Simulation summary

- B1 Mg1 Pd1 Pt2 [No. 123]: r²SCAN imaginary dielectric function ε$_{2}$ (interband only) at 0.5 eV 36, imaginary dielectric function ε$_{2}$ (interband only) at 0.75 eV 21, imaginary dielectric function ε$_{2}$ (interband only) at 1 eV 16, imaginary dielectric function ε$_{2}$ (interband only) at 1.25 eV 17, imaginary dielectric function ε$_{2}$ (interband only) at 1.5 eV 23, imaginary dielectric function ε$_{2}$ (interband only) at 2 eV 27